First-principles data

[r2SCAN meta-GGA] SrNi2Cu4 (I4/mmm, #139): elastic tensor component C11 = 156 GPa, elastic tensor component C12 = 113 GPa, elastic tensor component C13 = 69.5 GPa, elastic tensor component C33 = 204 GPa, elastic tensor component C44 = 42.7 GPa, elastic tensor component C66 = 54.2 GPa
[r2SCAN meta-GGA] EuMnSbF (P4/nmm, #129), 300 K: frequency below which phonons contribute 50% of κL in 100 nm grains = 60 1/cm, frequency below which phonons contribute 90% of κL in 100 nm grains = 159 1/cm